First-principles data

monoclinic Li2NiO8P2Sn [P21/m] / r2SCAN+U / E_above_hull 86 meV/atom / theoretical density 3.80 g/cc / formation energy with SOC -2.195 eV atom⁻¹
monoclinic Ga2GeMgO6 [C2/c] / r²SCAN / E_above_hull 126 meV/atom / atomization energy per atom 4.93 eV atom⁻¹ / theoretical density 4.69 g/cc
orthorhombic lanthanum copper titanium selenide La2CuTiSe5 [Cmc21] / r²SCAN / E_above_hull 16 meV/atom / atomization energy per atom 4.95 eV atom⁻¹ / theoretical density 6.17 g/cc
lammerite-β (cupric arsenate) [P21/c] / r2SCAN+U / E_above_hull 0.0 meV/atom / theoretical density 5.02 g/cc; vs lab value: Cu3(AsO4)2 (synthetic monoclinic P21/c): density = 5.032 g/cm³ (X-ray density from cell)
orthorhombic potassium ferrate(V) [Pnma] / r2SCAN+U / E_above_hull 3 meV/atom / theoretical density 2.93 g/cc
orthorhombic cesium potassium iridium oxide CsK2IrO2 [Pnnm] / r2SCAN+rVV10 / E_above_hull 70 meV/atom / atomization energy per atom 3.72 eV atom⁻¹ / theoretical density 5.06 g/cc / formation energy with SOC -1.059 eV atom⁻¹
monoclinic thallium calcium copper chloride TlCaCuCl4 [P21/m] / r2SCAN+rVV10 / E_above_hull 35 meV/atom / atomization energy per atom 3.70 eV atom⁻¹ / theoretical density 4.34 g/cc / formation energy with SOC -1.685 eV atom⁻¹
Cs2Ce2NpS6 [C2/m] / r2SCAN+rVV10 / E_above_hull 10 meV/atom / atomization energy per atom 5.11 eV atom⁻¹ / theoretical density 4.44 g/cc / formation energy with SOC -2.048 eV atom⁻¹
monoclinic CaIn2O8Si2 [P21/c] / r²SCAN / E_above_hull 83 meV/atom / atomization energy per atom 5.60 eV atom⁻¹ / theoretical density 4.01 g/cc
triclinic CoO8P2Sr [P-1] / r2SCAN+U / E_above_hull 161 meV/atom / theoretical density 3.52 g/cc
monoclinic Ag2HgS3SeSn [Cm] / r2SCAN+rVV10 / E_above_hull 31 meV/atom / atomization energy per atom 3.09 eV atom⁻¹ / theoretical density 5.90 g/cc / formation energy with SOC -0.282 eV atom⁻¹
orthorhombic zinc beryllium selenide ZnBeSe2 [Pmc21] / r²SCAN / E_above_hull 23 meV/atom / atomization energy per atom 3.45 eV atom⁻¹ / theoretical density 4.86 g/cc